Compound	Space group	Method	Calculated minimum direct band gap [eV]	Calculated band gap including spin-orbit coupling [eV]
Cu2ZnSiTe2S2	C2	hybrid DFT (HSE06)	1.63	1.53